DFT results

r²SCAN gives Ni6MnNb in No. 123 a ΔE_hull of 16 meV per atom, an atomisation energy per atom of 4.92 eV per atom, a density of states at the Fermi level of 0.53 per eV per atom, a γ_band of 10.08 mJ/(mol K²) and a mass density of 8.92 g/cm³. PBEsol+DMFT predicts that NbCo6Ni5 in Cmmm has a Sommerfeld coefficient γ of 153.0 mJ/(mol K²). r2SCAN+U+rVV10 predicts that FeKBr3 in No. 62 has a molar heat capacity at constant volume at 50 K of 59.5 J/(mol K), a molar heat capacity at constant volume at 100 K of 99.0 J/(mol K), a molar heat capacity at constant volume at 200 K of 117.0 J/(mol K), a molar heat capacity at constant volume at 298 K of 121.0 J/(mol K), a molar heat capacity at constant volume at 600 K of 124.0 J/(mol K) and a molar heat capacity at constant volume at 1000 K of 124.5 J/(mol K). r²SCAN predicts that Na2Ge2S5 in Cmcm has a molar heat capacity at constant volume at 50 K of 69.3 J/(mol K), a molar heat capacity at constant volume at 100 K of 128.7 J/(mol K), a molar heat capacity at constant volume at 200 K of 182.7 J/(mol K), a molar heat capacity at constant volume at 298 K of 202.5 J/(mol K), a molar heat capacity at constant volume at 600 K of 218.7 J/(mol K) and a molar heat capacity at constant volume at 1000 K of 222.3 J/(mol K).